Computed values

Task: estimate the r²SCAN result for PtIr₂RuLa₈ (P2/m).
Answer: maximum ρλ over the transport axes 27.9 ×10⁻¹⁶ Ω m²

Task: estimate the r²SCAN result for InHgNa (P-6m2).
Answer: average atomic basin volume of sodium from Bader analysis 9.8 Å3, average atomic basin volume of mercury from Bader analysis 33.7 Å3 and average atomic basin volume of indium from Bader analysis 31.0 Å3

Task: estimate the vdW-DF2 result for Y4Ag4Se3STe4 (Pm) (+5.4% shear strain between [001] and [010]).
Answer: calculated min. direct gap 1.519 eV

Q: What does r²SCAN give for AgPd₃ (Imm2)?
A: The saturation magnetic polarisation Js is 0.13 T and the spin polarisation at the Fermi level is -43 %.

Q: What does r²SCAN give for an interstitial H atom (Hᵢ) in Ni₂YP₂ (I4/mmm)?
A: The Eb of one added H atom is -1.23 eV, the relaxation volume of one H interstitial is 3.9 Å3 and the ΔM_tot of the cell on adding one H atom is 0.00 μB.

Task: estimate the r²SCAN+U result for IrPtCoO₆ (P-31c) (for T = 600 K).
Answer: phononic part of the thermal conductivity for heat flow along the crystallographic a axis 5.9 W/(m·K), κL along b 5.9 W/(m·K) and lattice part of the thermal conductivity along c 3.0 W/(m·K)

Task: estimate the G0W0 from PBE result for dodecacalcium hepta-aluminate (I-4) (r2SCAN-optimized structure).
Answer: calculated band gap 3.88 eV
As measured, Ca12Al14O33 (C12A7, I-43d) has a band gap of 7.0 eV.

Task: estimate the GGA-PBEsol result for Sn₄NiPd (P4/mmm).
Answer: electronic DOS in a window of about ±0.2 eV centered on the Fermi energy 0.427 states/eV per atom, shear modulus (VRH average) 25.57 GPa, aggregate Young's modulus Y (VRH) 70.26 GPa, elastic constant C11 123.8 GPa, elastic constant C12 78.41 GPa and elastic constant C13 76.07 GPa

Task: estimate the HSE result for Ge₃SeS₂ (P2₁/m).
Answer: calculated band gap 0.90 eV

Task: estimate the r²SCAN result for Li2PdSb (F-43m).
Answer: absorption cross section per unit volume of a small sphere in water from 400 to 700 nm 28 μm²/μm³ and absorption cross section per unit volume of a small sphere in water from 700 to 1350 nm 7.9 μm²/μm³

Task: estimate the r²SCAN with the gap of HSE06, with independent particles result for Cu₂BaO₄ (I4₁/a) (gap: HSE06, wavelength: 365, period: 100, width: 30, height: 150).
Answer: thin-film refractive index (n) at λ = 365 nm 3.01 and imaginary refractive index k of the film at 365 nm 1.02

Task: estimate the HSE result for a (110)-oriented surface of AgY₃Mg₂ (P4/mmm) (5.2 Å thin film).
Answer: work function 3.53 eV